Calculated properties

Q: What does r2SCAN+rVV10 give for InPSe2S2 (P1)?
A: The electron mass 20° off the ab-plane normal is 0.74 m0, the electron m* at 7° relative to the a axis is 1.3 m0 and the electron effective mass m_e* (18° off the b-axis) is 1.5 m0.

Q: What does r2SCAN give for ZrCoIrSn (F4̄3m)?
A: The magnetic polarization J is 0.35 T and the spin polarization at E_F is 100 %.

Q: What does PBEsol give for Co₃Ni₃Cu (Cm)?
A: The cell volume per atom is 11 Å³ per atom.

Q: What does LDA give for Mg₂LiNi (P4/mmm) (remark: doubtful)?
A: The average electron speed at the Fermi level is 5.122 10⁵ m/s.

Task: estimate the HSE06 result for a film with its surfaces parallel to the (101̄0) planes of CoSn (about 10 Å thick).
Answer: E_vac − E_F 4.2 eV

Task: estimate the r2SCAN+U result for BaCr₂O₄ (Pmmn).
Answer: mean on-site force constant Φ_ii of Ba 113 N/m, mean on-site force constant Φ_ii of Cr 350 N/m and mean on-site force constant Φ_ii of O 201 N/m

Q: What does PBEsol give for MnCr (P4/mmm) (3 + 3 superlattice)?
A: The cell volume per atom is 11 Å³ per atom.

Q: What does r2SCAN give for LaMgZn₂Al (I4̄m2)?
A: The principal EFG component V_zz at the Al site is -0.68 ×10²¹ V/m², the electric field gradient asymmetry η at the aluminum nucleus is 0.00, the Al quadrupolar coupling constant C_Q (absolute value) is 2.43 MHz and the highest Al NQR frequency is 0.728 MHz.

Task: estimate the PBEsol result for Zn3TeS2 (I212121) (+2% biaxial strain in the (001) plane).
Answer: strain energy per atom 5.345 meV atom⁻¹ and mean in-plane stress (negative in compression) 2.122 GPa

Task: estimate the r2SCAN with HSE06 band edges result for Tb substituting for Sr (Tb_Sr) in Sr₂ZnMoO₆ (I4/m) (in the growth that favours it most) (remark: further charges may be stable).
Answer: defect formation energy with E_F halfway between the VBM and CBM -0.15 eV

Task: estimate the r2SCAN result for orthorhombic strontium zirconate (Pnma).
Answer: √⟨u_a²⟩ of Sr at 298 K 0.089 Å, rms displacement of Sr along the b axis at 298 K 0.086 Å, √⟨u_c²⟩ of Sr at 298 K 0.083 Å, √⟨u_a²⟩ of Zr at 298 K 0.057 Å, rms displacement of Zr along the b axis at 298 K 0.058 Å and √⟨u_c²⟩ of Zr at 298 K 0.058 Å

Task: estimate the r2SCAN result for lithium hafnate (C2/c).
Answer: mean Bader atomic volume of lithium 3.0 Å^3, mean Bader atomic volume of hafnium 9.7 Å^3 and mean Bader atomic volume of oxygen 14.6 Å^3

Q: What does r2SCAN+rVV10 give for C₁₂H₁₄N₂O₅ (P1̄)?
A: The hull distance is 157 meV atom⁻¹, the energy of cohesion is 4.92 eV/atom and the ρ_calc is 1.53 g/cm3.

Task: estimate the r2SCAN result for HfMn₆Sn₆ (P6/mmm).
Answer: computed E_gap 0.0 eV

Q: What does r2SCAN give for Ca₂Pt₃Ge₂ (C2/m)?
A: The shear modulus is 38.6 GPa, the tensile modulus is 102 GPa, the Poisson ratio is 0.32, the ρ_calc is 10 g/cm3, the modulus of hydrostatic compression is 89.6 GPa and the universal anisotropy index A^U is 1.0.

Task: estimate the r2SCAN result for cubic Laves phase yttrium dialuminide.
Answer: ρ_calc 3.92 g/cm3, energy above the convex hull of competing phases -93 meV atom⁻¹, energy of cohesion 4.35 eV/atom and DOS at E_F 0.60 per eV per atom
In the lab, it shows a density of 3.933 g/cm³ (X-ray density).